{"formula": "WZ InP", "xc": "HSE06+D3", "total spin moment per formula unit [μB]": 0.00}